DFT results

## PbSiBi2 (space group R3m)
DFT-PBEsol results
conventional cell volume (hexagonal axes): 404.2 Å³
number of formula units Z: 3

## PrIr2Zn4 (space group I4/mmm)
DFT-r2SCAN results
conventional cell volume: 225.3 Å³
number of atoms in the cell: 14

## Y₈C₂BiPb₃ (space group Amm2)
DFT-PBEsol results
conventional cell volume (Z = 2): 721.5 Å³

## HfZr₃Ti₂N₆ (space group P-3m1)
DFT-r2SCAN results
conventional cell volume: 133.7 Å³
number of atoms in the cell: 12

## open-framework Si (Si24)
Tersoff (force field) results
conventional cell volume (24 atoms): 527.6 Å³

## K₂LiGaBi₂ (space group Ibam)
r2SCAN+rVV10 results
conventional cell volume (Z = 4): 750.5 Å³
volume per atom: 31.27 Å³

## D022 NbAl₃ (space group I4/mmm)
rev-vdW-DF2 results
conventional cell volume: 128.2 Å³
number of formula units Z: 2
volume per atom: 16.03 Å³

## Pt4Si5Ge3 (space group P-43m)
SevenNet-l3i5 (machine-learned potential) results
conventional cell volume (12 atoms): 201.4 Å³

## 1T-PtSe2 (space group P-3m1)
rVV10 results
conventional cell volume: 64.82 Å³
number of formula units Z: 1
volume per atom: 21.61 Å³

## Al₃As₂Sb (space group C222₁)
PET-OMat-S+D3(BJ) (machine-learned potential) results
conventional cell volume (Z = 4): 593.8 Å³

## LiW₂O₄ (space group Fd-3m)
DFT-PBEsol results
conventional cell volume (56 atoms): 571.8 Å³

## KAg₃TiSe₄ (space group P-43m)
PBEsol+SOC results
conventional cell volume: 249.2 Å³
number of atoms in the cell: 9
volume per atom: 27.69 Å³

## Ga₅B₂N₅P₂ (space group R3m)
r2SCAN+rVV10 results
conventional cell volume (hexagonal axes, Z = 3): 474.8 Å³
volume per atom: 11.30 Å³

## double perovskite NaCa₂IO₆
DFT-r2SCAN results
conventional cell volume (20 atoms): 252.0 Å³
volume per atom: 12.60 Å³

## BaYAuTe₃ (space group Cmcm)
DFT-HSE06 results
conventional cell volume: 768.6 Å³
number of atoms in the cell: 24

## Ga₄As₃P (space group P-43m)
DFT (LDA) results
conventional cell volume: 172.5 Å³
number of formula units Z: 1